| Formula | Space group | Method | Result |
|---|---|---|---|
| fluorite-type PtSn2 | - | r²SCAN | electron–phonon coupling constant λ 0.34; percentage of the electron-phonon coupling constant λ from the three lowest branches 66 %; critical temperature for superconductivity 0.00 K; anisotropic superconducting transition temperature 0.00 K; renormalized Sommerfeld coefficient γ_0(1 + λ_ep) 2.9 mJ/(K² mol of formula units); total DOS at the Fermi level (both spins) 0.30 per eV per atom |
| Cs2TeSOF4 | Cm, No. 8 | PBEsol | softest optical mode frequency at q = 0 (negative if unstable) 37.91 cm⁻¹; mean electronic dielectric constant ε_∞ 2.767; orientationally averaged refractive index in the long-wavelength limit 1.664 |